First-principles data

ordered Sr0.5Ca0.5P (No. 189) / r²SCAN+rVV10 / energy above hull 0.0 meV/atom / cohesive energy 4.09 eV/atom / density 3.03 g/cm³